Compound & Symmetry & System & Method & Remark & Result & measured \\
\hline
CoNiGa2 & P4/mmm & - & r2SCAN meta-GGA & - & μ$_{0M}$ 0.21 T; spin polarisation P(E$_F$) 7 % & - \\
ordered CuAlSe$_{1.5}$S$_{0.5}$(001) slab & C2, monoclinic & Se termination above Al, from the bulk band edges & HSE06 hybrid DFT & - & surface IP 6.1 eV & - \\
ZnAl$_2$TiO$_6$ & R3, rhombohedral & - & GW (G0W0@PBE) & - & theoretical energy band gap 5.5 eV & - \\
BaSrIn & Pnma, orthorhombic & - & r2SCAN meta-GGA & - & E$_f$ -0.4 eV atom⁻¹ & - \\
triclinic SmBO$_3$ & - & Mg-on-Sm substitution, 2i position, fractional coordinates 0.06, 0.35, 0.27 & HSE06 hybrid DFT & further charges may be stable; 4f levels left out & acceptor level (0/-) above E$_v$ 1.00 eV; acceptor level (0/-) below E$_c$ 5.97 eV & - \\
LiB & P63/mmc & - & r2SCAN meta-GGA & - & interband ε$_2$ at 0.5 eV 27; interband ε$_2$ at 0.75 eV 26; interband ε$_2$ at 1 eV 20; interband ε$_2$ at 1.25 eV 17; interband ε$_2$ at 1.5 eV 15; interband ε$_2$ at 2 eV 6.1 & - \\
K$_3$Na$_2$ZnF$_9$ & P$\bar{3}$m1, trigonal & - & r2SCAN meta-GGA & - & Zn–F nearest-neighbor distance 1.91 Å; Na–F nearest-neighbor distance 2.17 Å; K–F nearest-neighbor distance 2.87 Å & - \\
B2 LaMg & Pm-3m & - & revTPSS & - & E$_f$ -0.1 eV atom⁻¹ & formation enthalpy = -5.7 kcal/mol (298 K) \\